* Li4CuTaO6 (space group C2): r²SCAN shifted to the HSE06 gap long-wavelength refractive index 2.15, electronic contribution to the dielectric constant 4.60, n(589 nm) 2.29, zero-frequency electronic birefringence Δn(0) 0.145, Δn(589 nm) 0.190, Abbe value 8.0
* K3Li(SeO4)2 (space group P-3m1): DFT-r2SCAN volume 14.9 Å³ per atom
* AgNi2AsO6 (space group R3), no spin: DFT-r2SCAN density of electronic states g(E) within roughly 0.2 eV on either side of the Fermi level 0.827 states/eV per atom, ΔE relative to the ferromagnetic (FM) start 555.8 meV per Ni atom
* Y5FeAg2 (space group Pbam): DFT-r2SCAN avg. spin mag. moment per Fe integration sphere 2.26 μ_B